Simulation summary

Compound	Space group	System	Theory	Remark	Result
CsHoZnTe₃	No. 63	-	r2SCAN+rVV10 shifted to the HSE06 gap	-	real part of the refractive index for E ∥ a at 589 nm 2.93; refractive index along the b axis at 589 nm 2.62; n (E ∥ c, λ = 589 nm) 2.86
Sc₈IrAl₂	No. 71	-	r2SCAN	-	Vzz at the Al nucleus -1.08 ×10²¹ V/m²; ηQ(Al) 0.41; size of the Al NMR quadrupolar coupling CQ 3.82 MHz; highest zero-field quadrupole resonance frequency of the Al nuclei 1.11 MHz
PbCeN	P4/nmm	-	r2SCAN, at 300 K with vibrations	-	mean atomic volume at T = 300 K (r²SCAN, lattice vibrations included) 22.99 Å3/atom
C₁₂H₂₀CoN₆O₈S₂	No. 12	-	r2SCAN+rVV10	-	depth of the other spin channel's band edge below the valence band maximum 0.83 eV; energy separation between the spin-up and spin-down conduction band minima 0.00 eV
SrCaSn₆	No. 187	-	r2SCAN	-	D(EF) with spin-orbit interaction 0.44 per eV per atom
Pd6AgSb	P4/mmm	Cd substituting for Ag, 1 in 4	HSE06	-	ΔE_sub -1.15 eV
Ca₃Y₂ScTe₆	No. 12	-	r2SCAN+rVV10	-	4d-projected electron count per Y site in the occupied bands 2.2; 3d-projected electron count per Sc site in the occupied bands 1.9; centroid of the occupied Sc 3d PDOS (EF = 0) -2.58 eV; 5s-projected electron count per Te site in the occupied bands 1.7; centroid of the occupied Te 5s PDOS (EF = 0) -12.64 eV; 5p-projected electron count per Te site in the occupied bands 4.9
GdNi₁₂B₆	No. 166	-	r2SCAN	-	density of states at the Fermi level 0.47 per eV per atom
Ba₂SiTe₂S₂	No. 11	at 600 K	r2SCAN+rVV10	-	median mean free path (MFP) of heat-conducting phonons 11 nm; median speed of heat-carrying phonons 1.7 km/s; κ-weighted median phonon relaxation time 5.7 ps
β-Al1.25In0.5Ga0.25O3/β-In0.25Ga1.75O3 on β-In0.25Ga1.75O3(010)	-	-	a dielectric-dependent hybrid + SOC	this method failed a lab check: barrier for holes	valence-band offset (β-Al₁.₂₅In₀.₅Ga₀.₂₅O₃ minus β-In₀.₂₅Ga₁.₇₅O₃) -0.098 eV
NbMnFeGe	No. 216	-	r2SCAN	-	total magnetic moment per atom 0.00 μB per atom
C₂₄H₂₂FeN₄O₂	No. 2	Mössbauer signal from 57Fe nuclei	r2SCAN+rVV10	-	isomer shift at Fe nuclei relative to bcc Fe 0.41 mm/s; quadrupole splitting (QS) at the Fe site 1.94 mm/s; Vzz at the Fe nucleus 11.6 ×10²¹ V/m²; ηQ(Fe) 0.15
junction between Ge₀.₆₂₅Si₀.₃₇₅ and Ge (substrate: Ge(110))	-	-	HSE06 + SOC	-	conduction-band offset (Ge minus Ge0.625Si0.375) 0.056 eV; valence-band offset (Ge0.625Si0.375 minus Ge) -0.243 eV; calculated band gap Eg of Ge0.625Si0.375 0.903 eV; calculated band gap Eg of Ge 0.716 eV
SrZrN2	R-3m	-	strained cells' levels (r2SCAN, without spin-orbit coupling)	-	hole deformation potential 3.6 eV
NiCoAsO₆	No. 163	-	r2SCAN+U	-	nickel 3d density of states at the Fermi energy per eV per nickel atom 0.29; cobalt 3d density of states at the Fermi energy per eV per cobalt atom 0.46; arsenic 4s density of states at the Fermi energy per eV per arsenic atom 0.002; arsenic 4p density of states at the Fermi energy per eV per arsenic atom 0.007; oxygen 2p density of states at the Fermi energy per eV per oxygen atom 0.44
La2CoNi3Sb4	P-4m2	-	r2SCAN	-	V/N 20.4 Å3/atom
F-43m ErAuSn(110) on Pnma Sb2S3(100)	-	-	r2SCAN+rVV10 with HSE06 band edges	4f levels left out	valence-band offset (ErAuSn minus Sb₂S₃) 1.38 eV; conduction-band offset (ErAuSn minus Sb₂S₃) -0.383 eV
ScZr₄Te₈	No. 166	-	r2SCAN+rVV10	-	imaginary dielectric function ε2 (interband only) at 3 eV 5.7; imaginary dielectric function ε2 (interband only) at 5 eV 8.3
Sn₄Pb₂STe₅	No. 156	-1.5% uniaxial strain along [11-20]	HSE06	doubtful: the cells may differ in a second way, such as a distortion that only some of them made, so their differences needn't come from the stated change	calculated Eg 0.43 eV
beta-NaOH·4H₂O	-	-	r2SCAN+rVV10 shifted to the HSE06 gap	-	photon energy at which the direct absorption coefficient reaches 1 μm⁻¹ 6.69 eV; calculated offset of the absorption onset above the band gap 0.17 eV; photon energy at which the direct absorption coefficient reaches 10 μm⁻¹ 7.68 eV; direct absorption coefficient at 589 nm 0.00 per μm; theoretical maximum power conversion efficiency of a 0.5 μm thick solar cell from direct absorption 0.0 %
triclinic La₂W₂O₉	-	(001) face, terminated by O over O and O, from the bulk band edges	HSE06	-	CBM depth below vacuum 3.68 eV
Pb₂Cu(OH)₂Br₃	No. 142	-	r2SCAN+rVV10	-	Vzz at the O nucleus 9.91 ×10²¹ V/m²; ηQ(O) 0.08; size of the O NMR quadrupolar coupling CQ 6.13 MHz; highest zero-field quadrupole resonance frequency of the O nuclei 1.84 MHz; Vzz at the H nucleus 4.06 ×10²¹ V/m²; ηQ(H) 0.00
TlFe2Br6Cl2	P-3	-	r2SCAN + SOC	-	Cl orbital magnetic moment (spin quantization axis along c) 0.001 Bohr magnetons
Ti₂CoAl₈	No. 123	on the lattice of Zr2CoAl8	PBEsol	-	basal-plane ρe-ph at 300 K 18.83 μΩ·cm; c-axis ρe-ph at 300 K 45.25 μΩ·cm; electron-phonon coupling strength λ 0.339; average distance an electron travels between collisions at 300 K 7.984 nm